First-principles data

monoclinic Tl2PaPuS4 [P2/m, monoclinic] | r²SCAN+rVV10 | n(Pu 6d) per atom summed over filled states: 1.9 | n(Pu 5f) per atom summed over filled states: 5.5 | barycentre of the filled part of the Pu 5f band referenced to the Fermi energy: -0.90 eV | n(S 3p) per atom summed over filled states: 4.4 | barycentre of the filled part of the S 3p band referenced to the Fermi energy: -4.03 eV
monoclinic Na4Ni3Sb2O10 [C2/m, monoclinic] | r²SCAN+U | n(Ni 3d) per atom summed over filled states: 8.2 | centroid of the occupied Ni 3d PDOS (E_VBM = 0): -2.44 eV | n(Sb 5s) per atom summed over filled states: 0.7 | centroid of the occupied Sb 5s PDOS (E_VBM = 0): -8.14 eV | n(Sb 5p) per atom summed over filled states: 1.1 | centroid of the occupied Sb 5p PDOS (E_VBM = 0): -4.99 eV
Mg4PtCu [I422] | r2SCAN | n(Pt 5d) per atom summed over filled states: 9.5 | barycentre of the filled part of the Pt 5d band referenced to the Fermi energy: -3.66 eV | n(Cu 3d) per atom summed over filled states: 9.8 | barycentre of the filled part of the Cu 3d band referenced to the Fermi energy: -3.31 eV
monoclinic LaCoAsO6 [C2, monoclinic] | r²SCAN+U | n(La 5d) per atom summed over filled states: 1.0 | centroid of the occupied La 5d PDOS (E_VBM = 0): -3.08 eV | n(La 4f) per atom summed over filled states: 0.2 | centroid of the occupied La 4f PDOS (E_VBM = 0): -1.89 eV | n(Co 3d) per atom summed over filled states: 6.9 | centroid of the occupied Co 3d PDOS (E_VBM = 0): -3.31 eV
tetragonal Ni12Al3As [P4/mmm, tetragonal] | r2SCAN | n(As 4p) per atom summed over filled states: 3.7 | barycentre of the filled part of the As 4p band referenced to the Fermi energy: -5.78 eV
tetragonal SrRhIrGe2 [P4/nmm, tetragonal] | r2SCAN | n(Rh 4d) per atom summed over filled states: 8.5 | barycentre of the filled part of the Rh 4d band referenced to the Fermi energy: -2.79 eV | n(Ir 5d) per atom summed over filled states: 8.2 | barycentre of the filled part of the Ir 5d band referenced to the Fermi energy: -2.87 eV | n(Ge 4s) per atom summed over filled states: 1.5 | barycentre of the filled part of the Ge 4s band referenced to the Fermi energy: -9.22 eV
monoclinic Hf2Rh2BiSb [Pm, monoclinic] | r2SCAN | n(Bi 6p) per atom summed over filled states: 3.5 | centroid of the occupied Bi 6p PDOS (E_VBM = 0): -3.47 eV | n(Sb 5s) per atom summed over filled states: 1.5 | centroid of the occupied Sb 5s PDOS (E_VBM = 0): -10.26 eV | n(Sb 5p) per atom summed over filled states: 3.6 | centroid of the occupied Sb 5p PDOS (E_VBM = 0): -3.63 eV
orthorhombic Ti6RuRh5 [Immm, orthorhombic] | r2SCAN | n(Ti 3d) per atom summed over filled states: 2.8 | barycentre of the filled part of the Ti 3d band referenced to the Fermi energy: -2.82 eV | n(Ru 4d) per atom summed over filled states: 7.4 | barycentre of the filled part of the Ru 4d band referenced to the Fermi energy: -3.22 eV | n(Rh 4d) per atom summed over filled states: 8.3 | barycentre of the filled part of the Rh 4d band referenced to the Fermi energy: -3.61 eV
monoclinic CrSiF6·4H2O [P2_1/c, monoclinic] | r²SCAN+U+rVV10 | n(Cr 3d) per atom summed over filled states: 4.3 | centroid of the occupied Cr 3d PDOS (E_VBM = 0): -1.56 eV | n(H 1s) per atom summed over filled states: 0.3 | centroid of the occupied H 1s PDOS (E_VBM = 0): -9.87 eV | n(Si 3p) per atom summed over filled states: 0.6 | centroid of the occupied Si 3p PDOS (E_VBM = 0): -8.56 eV
orthorhombic Sr3Pd3Zn8 [Immm, orthorhombic] | r2SCAN | n(Pd 4d) per atom summed over filled states: 9.6 | barycentre of the filled part of the Pd 4d band referenced to the Fermi energy: -3.03 eV | n(Zn 3d) per atom summed over filled states: 10 | barycentre of the filled part of the Zn 3d band referenced to the Fermi energy: -7.42 eV
monoclinic Ba8RhCuAu2 [P2/m, monoclinic] | r2SCAN | n(Au 5d) per atom summed over filled states: 9.8 | barycentre of the filled part of the Au 5d band referenced to the Fermi energy: -4.89 eV
monoclinic Rb2IrTe3O12 [C2/m, monoclinic] | r2SCAN | n(Te 5p) per atom summed over filled states: 1.2 | centroid of the occupied Te 5p PDOS (E_VBM = 0): -7.42 eV | n(O 2p) per atom summed over filled states: 4.9 | centroid of the occupied O 2p PDOS (E_VBM = 0): -4.19 eV
Ta2CN [P4/mmm] | r2SCAN | n(Ta 5d) per atom summed over filled states: 3.3 | barycentre of the filled part of the Ta 5d band referenced to the Fermi energy: -4.76 eV | n(C 2p) per atom summed over filled states: 3.4 | barycentre of the filled part of the C 2p band referenced to the Fermi energy: -5.30 eV | n(N 2p) per atom summed over filled states: 4.1 | barycentre of the filled part of the N 2p band referenced to the Fermi energy: -6.85 eV
orthorhombic Nb3InC [Cmcm, orthorhombic] | r2SCAN | n(C 2p) per atom summed over filled states: 3.1 | barycentre of the filled part of the C 2p band referenced to the Fermi energy: -4.53 eV
tetragonal La6InAl [P4/mmm, tetragonal] | r2SCAN | n(La 5d) per atom summed over filled states: 2.3 | barycentre of the filled part of the La 5d band referenced to the Fermi energy: -1.06 eV | n(La 4f) per atom summed over filled states: 0.1 | barycentre of the filled part of the La 4f band referenced to the Fermi energy: -0.76 eV | n(In 5s) per atom summed over filled states: 1.2 | barycentre of the filled part of the In 5s band referenced to the Fermi energy: -5.20 eV
Zr2PdPt5 [Pbam] | r2SCAN | n(Zr 4d) per atom summed over filled states: 2.9 | barycentre of the filled part of the Zr 4d band referenced to the Fermi energy: -4.58 eV | n(Pd 4d) per atom summed over filled states: 9.2 | barycentre of the filled part of the Pd 4d band referenced to the Fermi energy: -4.19 eV | n(Pt 5d) per atom summed over filled states: 9.0 | barycentre of the filled part of the Pt 5d band referenced to the Fermi energy: -4.47 eV
MgNiSi2O6 [C2/c] | r²SCAN+U | n(Ni 3d) per atom summed over filled states: 8.2 | centroid of the occupied Ni 3d PDOS (E_VBM = 0): -2.05 eV | n(Si 3p) per atom summed over filled states: 0.9 | centroid of the occupied Si 3p PDOS (E_VBM = 0): -5.03 eV | n(O 2p) per atom summed over filled states: 5.2 | centroid of the occupied O 2p PDOS (E_VBM = 0): -3.26 eV
RbHgCdBr5 [C2/c] | r²SCAN+rVV10 | n(Rb 4p) per atom summed over filled states: 6.0 | centroid of the occupied Rb 4p PDOS (E_VBM = 0): -9.09 eV | n(Hg 5d) per atom summed over filled states: 10 | centroid of the occupied Hg 5d PDOS (E_VBM = 0): -5.48 eV | n(Cd 4d) per atom summed over filled states: 10 | centroid of the occupied Cd 4d PDOS (E_VBM = 0): -7.09 eV
MgTa2Ir3Sb3 [Cc] | r2SCAN | n(Ta 5d) per atom summed over filled states: 3.9 | centroid of the occupied Ta 5d PDOS (E_VBM = 0): -2.68 eV | n(Ir 5d) per atom summed over filled states: 8.2 | centroid of the occupied Ir 5d PDOS (E_VBM = 0): -3.24 eV | n(Sb 5s) per atom summed over filled states: 1.6 | centroid of the occupied Sb 5s PDOS (E_VBM = 0): -10.28 eV
cubic La2CoScO6 [Fm-3m, cubic] | r²SCAN+U | n(Sc 3d) per atom summed over filled states: 1.3 | centroid of the occupied Sc 3d PDOS (E_VBM = 0): -3.22 eV | n(O 2p) per atom summed over filled states: 4.9 | centroid of the occupied O 2p PDOS (E_VBM = 0): -2.56 eV
triclinic C10H11N3O4 [P-1, triclinic] | r²SCAN+rVV10 | n(C 2p) per atom summed over filled states: 2.6 | centroid of the occupied C 2p PDOS (E_VBM = 0): -5.13 eV | n(H 1s) per atom summed over filled states: 0.6 | centroid of the occupied H 1s PDOS (E_VBM = 0): -5.99 eV | n(O 2p) per atom summed over filled states: 4.7 | centroid of the occupied O 2p PDOS (E_VBM = 0): -3.29 eV
monoclinic BiGaO3 [P2_1/c, monoclinic] | r2SCAN | n(Ga 4p) per atom summed over filled states: 0.7 | centroid of the occupied Ga 4p PDOS (E_VBM = 0): -3.66 eV | n(O 2p) per atom summed over filled states: 5.0 | centroid of the occupied O 2p PDOS (E_VBM = 0): -2.53 eV
ThCr2Si2-type SmCo2Si2 | r2SCAN | n(Sm 5d) per atom summed over filled states: 2.4 | barycentre of the filled part of the Sm 5d band referenced to the Fermi energy: -3.01 eV | n(Co 3d) per atom summed over filled states: 8.0 | barycentre of the filled part of the Co 3d band referenced to the Fermi energy: -2.15 eV | n(Si 3p) per atom summed over filled states: 2.9 | barycentre of the filled part of the Si 3p band referenced to the Fermi energy: -3.62 eV
KLiGaI3 [P21/m] | r²SCAN+rVV10 | n(K 3p) per atom summed over filled states: 6.0 | centroid of the occupied K 3p PDOS (E_VBM = 0): -13.60 eV | n(Ga 4s) per atom summed over filled states: 2.0 | centroid of the occupied Ga 4s PDOS (E_VBM = 0): -3.22 eV | n(Ga 4p) per atom summed over filled states: 1.1 | n(I 5p) per atom summed over filled states: 5.5
Nb2IrGa [Pmmm] | r2SCAN | n(Ga 4p) per atom summed over filled states: 2.3 | barycentre of the filled part of the Ga 4p band referenced to the Fermi energy: -3.45 eV
tetragonal MgInGa6 [P4/mmm, tetragonal] | r2SCAN | n(In 5s) per atom summed over filled states: 1.1 | barycentre of the filled part of the In 5s band referenced to the Fermi energy: -4.76 eV | n(In 5p) per atom summed over filled states: 1.7 | barycentre of the filled part of the In 5p band referenced to the Fermi energy: -4.85 eV | n(Ga 4s) per atom summed over filled states: 1.3 | barycentre of the filled part of the Ga 4s band referenced to the Fermi energy: -5.36 eV
monoclinic K2CuPd3F12 [C2/m, monoclinic] | r²SCAN+U | n(F 2p) per atom summed over filled states: 5.6 | centroid of the occupied F 2p PDOS (E_VBM = 0): -4.23 eV
tetragonal Pd9CuIn2 [P4/mmm, tetragonal] | r2SCAN | n(Pd 4d) per atom summed over filled states: 9.4 | barycentre of the filled part of the Pd 4d band referenced to the Fermi energy: -2.58 eV | n(Cu 3d) per atom summed over filled states: 9.7 | barycentre of the filled part of the Cu 3d band referenced to the Fermi energy: -2.24 eV | n(In 5s) per atom summed over filled states: 1.1 | barycentre of the filled part of the In 5s band referenced to the Fermi energy: -6.22 eV
tetragonal TaRuIrGa [I-4m2, tetragonal] | r2SCAN | n(Ga 4s) per atom summed over filled states: 1.1 | barycentre of the filled part of the Ga 4s band referenced to the Fermi energy: -7.99 eV | n(Ga 4p) per atom summed over filled states: 2.4 | barycentre of the filled part of the Ga 4p band referenced to the Fermi energy: -4.43 eV
tetragonal La4Bi2Te [I-42d, tetragonal] | r²SCAN+rVV10 | n(Bi 6p) per atom summed over filled states: 3.6 | barycentre of the filled part of the Bi 6p band referenced to the Fermi energy: -2.46 eV | n(Te 5s) per atom summed over filled states: 1.6 | barycentre of the filled part of the Te 5s band referenced to the Fermi energy: -12.05 eV | n(Te 5p) per atom summed over filled states: 4.2 | barycentre of the filled part of the Te 5p band referenced to the Fermi energy: -3.96 eV
tetragonal Sr2AuAl7 [P4mm, tetragonal] | r2SCAN | n(Au 5d) per atom summed over filled states: 9.6 | barycentre of the filled part of the Au 5d band referenced to the Fermi energy: -5.44 eV | n(Al 3p) per atom summed over filled states: 2.4 | barycentre of the filled part of the Al 3p band referenced to the Fermi energy: -2.98 eV
monoclinic MnGaAm2O6 [P2_1/c, monoclinic] | r²SCAN+U | n(Mn 3d) per atom summed over filled states: 4.9 | centroid of the occupied Mn 3d PDOS (E_VBM = 0): -4.65 eV | n(Ga 4s) per atom summed over filled states: 0.5 | centroid of the occupied Ga 4s PDOS (E_VBM = 0): -7.72 eV | n(Ga 4p) per atom summed over filled states: 0.7 | centroid of the occupied Ga 4p PDOS (E_VBM = 0): -5.79 eV